DFT results

formula & space group & theory & result \\
\hline
Fe31Cu & No. 225 & r2SCAN & unit cell volume (128 atoms) 1503 Å³ \\
BaNaMg2In2 & P-3m1 & r2SCAN & unit cell volume 184.1 Å³; number of atoms in the cell 6 \\
manganese molybdate & No. 63 & r2SCAN+U & unit cell volume 338.6 Å³; number of atoms in the cell 24 \\
HfIn3N4 & No. 221 & SevenNet-l3i5 (machine-learned potential) & unit cell volume (8 atoms) 100.8 Å³ \\
K8Au6O & R-3 & r2SCAN & unit cell volume (hexagonal axes) 1502 Å³; number of atoms in the cell 45 \\
fluorite-type Al2Cu & Fm-3m & MACE-MPA-0 (machine-learned potential) & unit cell volume 193.8 Å³; number of atoms in the cell 12 \\
ThPd2H2 & No. 191 & LDA & unit cell volume 64.85 Å³; number of formula units Z 1 \\
NiAgIn4 & No. 123 & PBEsol & unit cell volume (6 atoms) 127.0 Å³ \\
Ga2BN2P & No. 44 & PET-MAD-S 1.6 (machine-learned potential) & unit cell volume 138.7 Å³; number of atoms in the cell 12 \\
chromium vanadate & No. 65 & r2SCAN & unit cell volume 115.1 Å³; number of atoms in the cell 12 \\
CsScS2 & R3m & HSE06 & unit cell volume (hexagonal axes) 310.9 Å³; number of formula units Z 3 \\
Sc3Co2Ga2P4 & P-3m1 & PBE & unit cell volume 190.4 Å³; number of formula units Z 1; volume per atom 17.31 Å³ \\
Nb4C4N & No. 8 & PET-OMAD-S (machine-learned potential) & unit cell volume 209.7 Å³; number of atoms in the cell 18; volume per atom 11.65 Å³ \\
Ge3O4F4 & P2/m & r2SCAN & unit cell volume (Z = 1) 116.5 Å³; volume per atom 10.59 Å³ \\
LiAlC & No. 62 & r2SCAN & unit cell volume (Z = 4) 119.8 Å³ \\
wurtzite magnesium sulfide & No. 186 & PBE & unit cell volume (Z = 2) 92.15 Å³; volume per atom 23.04 Å³ \\